Q: What does PBE give for orthorhombic Nb2Ta2B3C (Cmcm)?
A: The total magnetic moment per formula unit is 0.00 μB.